a fit to the RPA's screening (on r²SCAN's bands) gives cubic AlLiK2F6 [Fm-3m, No. 225] a range-separation parameter of 1.54 Å⁻¹.
a fit to the RPA's screening (on r²SCAN's bands) predicts that HgSnS3 [P21/m] has a range-separation parameter of 1.24 Å⁻¹.
a fit to the RPA's screening (on r²SCAN's bands) gives ThSrAs2 [Fd-3m, No. 227] a range-separation parameter of 1.23 Å⁻¹.